Simulation summary

[r2SCAN+rVV10] orthorhombic C2H5Li2NO6S [No. 33]: mean Bader effective charge QB of Li = 0.91 e, mean Bader effective charge QB of C = 1.03 e, mean Bader effective charge QB of O = -1.42 e, mean Bader effective charge QB of N = -1.14 e, mean Bader effective charge QB of H = 0.34 e, mean Bader effective charge QB of S = 4.09 e
[DFT (r2SCAN)] orthorhombic Pd14PtAg [No. 38]: mean Bader effective charge QB of Pd = 0.00 e, mean Bader effective charge QB of Pt = -0.25 e, mean Bader effective charge QB of Ag = 0.19 e
[DFT (r2SCAN)] rhombohedral Sr2Pd3O8 [No. 166]: mean Bader effective charge QB of Sr = 1.63 e, mean Bader effective charge QB of Pd = 1.48 e, mean Bader effective charge QB of O = -0.96 e
[DFT (r2SCAN)] rhombohedral Lu13Ni6In [No. 166]: mean Bader effective charge QB of Lu = 1.02 e, mean Bader effective charge QB of Ni = -1.82 e, mean Bader effective charge QB of In = -2.31 e
[DFT (r2SCAN)] orthorhombic V2Ni3Pd [No. 25]: mean Bader effective charge QB of V = 1.05 e, mean Bader effective charge QB of Ni = -0.45 e, mean Bader effective charge QB of Pd = -0.73 e
[r2SCAN+rVV10] KTl3Np2Te6 [C2/m]: mean Bader effective charge QB of K = 0.78 e, mean Bader effective charge QB of Tl = 0.49 e, mean Bader effective charge QB of Np = 1.65 e, mean Bader effective charge QB of Te = -0.92 e
[r2SCAN+rVV10] hexagonal SnNbTe2 [No. 187]: mean Bader effective charge QB of Sn = 0.24 e, mean Bader effective charge QB of Nb = 1.10 e, mean Bader effective charge QB of Te = -0.67 e
[DFT (r2SCAN)] Ni4RhGa5 [P4/mmm]: mean Bader effective charge QB of Ni = -0.34 e, mean Bader effective charge QB of Rh = -0.68 e, mean Bader effective charge QB of Ga = 0.41 e
[r2SCAN+U] monoclinic BaMn2Si2O7 [No. 15]: mean Bader effective charge QB of Ba = 1.69 e, mean Bader effective charge QB of Mn = 1.52 e, mean Bader effective charge QB of Si = 3.30 e, mean Bader effective charge QB of O = -1.62 e
[DFT (r2SCAN)] triclinic CdP4O11 [No. 2]: mean Bader effective charge QB of Cd = 1.51 e, mean Bader effective charge QB of P = 3.88 e, mean Bader effective charge QB of O = -1.55 e
[DFT (r2SCAN)] rhombohedral Mg3Rh2Ga2 [No. 166]: mean Bader effective charge QB of Mg = 1.55 e, mean Bader effective charge QB of Rh = -2.10 e, mean Bader effective charge QB of Ga = -0.22 e
[DFT (r2SCAN)] monoclinic Mn3Zn22 [No. 12]: mean Bader effective charge QB of Mn = 0.25 e, mean Bader effective charge QB of Zn = -0.03 e
[r2SCAN+rVV10] orthorhombic C6H4KN3O3S [No. 19]: mean Bader effective charge QB of K = 0.90 e, mean Bader effective charge QB of C = 0.01 e, mean Bader effective charge QB of O = -1.42 e, mean Bader effective charge QB of N = -0.16 e, mean Bader effective charge QB of H = 0.09 e, mean Bader effective charge QB of S = 3.42 e
[r2SCAN+U] trigonal Cs3Li2NpBr9 [No. 164]: mean Bader effective charge QB of Cs = 0.87 e, mean Bader effective charge QB of Li = 0.91 e, mean Bader effective charge QB of Np = 2.16 e, mean Bader effective charge QB of Br = -0.73 e
[DFT (r2SCAN)] hexagonal Sr2Mn12P7 [No. 174]: mean Bader effective charge QB of Sr = 1.32 e, mean Bader effective charge QB of Mn = 0.63 e, mean Bader effective charge QB of P = -1.45 e
[DFT (r2SCAN)] orthorhombic ScWB4 [No. 71]: mean Bader effective charge QB of Sc = 1.55 e, mean Bader effective charge QB of W = 1.08 e, mean Bader effective charge QB of B = -0.66 e